{"formula": "GaIrLaO₆", "sg": "#163", "xc": "r2SCAN meta-GGA", "remark": "without LO-TO splitting", "highest Γ-point phonon frequency [cm-1]": 737}
{"formula": "ordered Hg₀.₅Cd₀.₅Se", "sg": "#160", "xc": "r²SCAN+rVV10", "lightness in the CIE L*a*b* color space": 58, "color coordinate a*": 2, "CIELAB b* (+ yellow, − blue)": -5, "chroma (C*ab)": 5}
{"formula": "Pd3In", "sg": "Pm-3m", "xc": "r2SCAN meta-GGA", "√⟨u²⟩ per Cartesian component for Pd at 298 K [Å]": 0.085, "√⟨u²⟩ per Cartesian component for In at 298 K [Å]": 0.081}
{"formula": "GaRh₂Sr₃", "sg": "#62", "xc": "r2SCAN meta-GGA", "volume [Å³ per atom]": 27.7}
{"formula": "Ag₃AuCd₂O₈", "sg": "#2", "xc": "DD-r²SCANH", "computed lowest direct bandgap [eV]": 1.992}
{"formula": "Fe₃Ta₅", "sg": "#193", "xc": "r2SCAN meta-GGA", "computed band gap with SOC [eV]": 0.00}
{"formula": "BCuSe₂", "sg": "#33", "case": "Se interstitial", "xc": "HSE06 hybrid DFT", "remark": "further charges may be stable", "trap level Et − Ev (2-/0) [eV]": 1.95, "trap depth Ec − Et (2-/0) [eV]": 0.65}
{"formula": "ordered PtTe₀.₇₅Se₁.₂₅", "sg": "#6", "xc": "PET-OMAD-S (machine-learned potential)", "volume [Å³ per atom]": 21.6}